1. CuV2N2O10 (P2_1/c, no. 14): PBE+U total magnetic moment 0.00 μB per formula unit